amorphous (MgO)0.5(SiO2)0.5 by r2SCAN+rVV10 (remark: a learned potential made the glass) => density 2.74 g/cm3
luzonite Cu3AsS4, +3% [100] uniaxial strain, lateral dimensions fixed by BEEF-vdW => D(E) averaged from about 0.2 eV below to about 0.2 eV above EF 0.148 states/eV per atom
WTe2 (tungsten ditelluride) (space group R3m) by r2SCAN and r2SCAN+rVV10 => ordinary refractive index 4.192, index of refraction for c-polarized light 2.805
Co contact to GaN(000-1) by r2SCAN with HSE06 band edges (remark: this method failed its lab check) => electron Schottky barrier 0.99 eV, hole Schottky barrier 2.16 eV
Ba(NH3)2(BH4)2 (space group Pnc2) by r2SCAN and r2SCAN+rVV10 (remark: has imaginary modes) => high-frequency dielectric constant 2.49, n 1.58, birefringence Δn 0.009, below-gap reflectance 0.050, electronic polarisability 14.4 Å³ per formula unit, maximum polar-mode LO frequency ωLO 3544 cm-1
Ca4Bi2O(001) deposited on Ba2ZnN2(001) by r2SCAN+rVV10 with HSE06 band edges => valence-band offset (film minus the substrate) 1.31 eV, conduction-band offset (film minus the substrate) 1.05 eV
wurtzite-stannite copper cadmium tin sulfide by r2SCAN meta-GGA => elastic modulus c44 22.1 GPa, elastic modulus c55 20.6 GPa, elastic modulus c66 22.6 GPa
V2GaC(0001) on a La2SiO5(100) substrate by r2SCAN+rVV10 => shortest distance across the interface 1.97 Å, interface dipole potential 3.81 eV
InGa3P3As (space group P3m1) by HISS => calculated direct gap Eg,dir 1.850 eV
Cs3Tl3SrBr8 (space group R-3m) by r2SCAN+rVV10 => me* in the ab plane 0.48 m_0, electron effective mass along c 0.85 m_0
Ca3AuGa3 (space group C2/m) by r2SCAN meta-GGA => avg. Bader vol. (Ca) 15.4 Å^3, avg. Bader vol. (Au) 30.8 Å^3, avg. Bader vol. (Ga) 30.6 Å^3
Mg3Si2O5(OH)4 (space group P6_3cm) by r2SCAN+rVV10 => average phonon frequency of the Mg atoms 350 cm-1, average phonon frequency of the H atoms 1645 cm-1, average phonon frequency of the Si atoms 590 cm-1, average phonon frequency of the O atoms 492 cm-1
K3Au2 (space group Immm) by r2SCAN meta-GGA => volume-normalized absorption cross section of a small nanosphere in water (400–700 nm) 16 μm²/μm³, volume-normalized absorption cross section of a small nanosphere in water (700–1350 nm) 18 μm²/μm³
Sc2MgSn3 (space group C2/c) by r2SCAN meta-GGA => volume-normalized absorption cross section of a small nanosphere in water (400–700 nm) 11 μm²/μm³, volume-normalized absorption cross section of a small nanosphere in water (700–1350 nm) 3.9 μm²/μm³
TcI4 (technetium tetraiodide) (space group P2/c) by r2SCAN+rVV10 shifted to the HSE06 gap => n(0) 2.90, high-frequency dielectric constant 8.41, index of refraction at 589 nm 3.39, long-wavelength refractive-index anisotropy 0.138, birefringence Δn at 589 nm 0.943, direct absorption edge (α = 1 μm⁻¹) 1.50 eV
hexagonal CdSe(11-20) on a NdN(100) substrate by r2SCAN+rVV10 => work of separation 0.73 J m-2, shortest distance across the interface 2.36 Å, interface dipole potential 1.96 eV
vacancy-ordered double perovskite cesium tellurium iodide, substitutional Sr impurity at the Cs site (Sr_{Cs}), assuming phase equilibrium with the bulk decomposition products by r2SCAN+rVV10 with HSE06 band edges (remark: further charges may be stable) => E_form (EF at midgap) 1.10 eV
Bi2ZnSe4 (space group C2/m) by r2SCAN+rVV10 shifted to the HSE06 gap => calculated absorption onset energy minus bandgap 0.19 eV, direct absorption edge (α = 10 μm⁻¹) 2.11 eV, absorption coefficient at 589 nm from direct transitions 9.8 per μm, limiting efficiency of a 0.5-micrometre-thick solar cell based on the direct absorption spectrum 25.6 %
Li2BaCl4 (space group I-42d) by r2SCAN+rVV10 => conduction-band effective mass 0.47 m_0
CsAgO (space group I4/mmm), substitutional F impurity at the O site (F_{O}), in the growth limit that most favours this defect by r2SCAN+rVV10 with HSE06 band edges => formation energy (charge +1, Fermi level at VBM) 0.83 eV, formation energy (charge 0, Fermi level at VBM) 2.65 eV, formation energy (charge -1, Fermi level at VBM) 4.63 eV
Rb2GeBr6 (space group Fm-3m) by r2SCAN+rVV10 => principal component of the electric field gradient at the rubidium site 0.00 ×10²¹ V/m², principal component of the electric field gradient at the germanium site 0.00 ×10²¹ V/m², principal component of the electric field gradient at the bromine site 42.5 ×10²¹ V/m², ηQ(Br) 0.00, size of the Br NMR quadrupolar coupling CQ 318 MHz, frequency of the uppermost Br NQR line 159 MHz
SnPt2S2Se4 (space group P3m1), neutral Se vacancy defect (Vac_{Se}) (site 4 of 4), supercell of 36 atoms by r2SCAN+D3(BJ) => average outward relaxation of the first-neighbor shell around the defect 0.029 Å, largest atomic shift in the host crystal 0.077 Å
RbGaHfBr6 (space group P-31c) by r2SCAN+rVV10 shifted to the HSE06 gap => n(0) 1.94, high-frequency dielectric constant 3.76, index of refraction at 589 nm 2.04, long-wavelength refractive-index anisotropy 0.114, birefringence Δn at 589 nm 0.170, constringence 11
La2NiSnO6 (space group R-3) by r2SCAN+U shifted to the HSE06 gap => direct absorption edge (α = 1 μm⁻¹) 5.06 eV, calculated absorption onset energy minus bandgap 0.31 eV, direct absorption edge (α = 10 μm⁻¹) 5.76 eV, absorption coefficient at 589 nm from direct transitions 0.00 per μm, limiting efficiency of a 0.5-micrometre-thick solar cell based on the direct absorption spectrum 0.0 %